Computed values

Task: estimate the LDA result for trigonal ordered In0.75Ga0.25Sb0.25As0.75 (#156).
Answer: volume of the conventional unit cell 220.9 Å³ and number of atoms in the cell 8

Q: What does r2SCAN+D3(BJ) give for trigonal TaPI (#156)?
A: The volume of the conventional unit cell is 280.7 Å³ and the number of formula units Z is 4.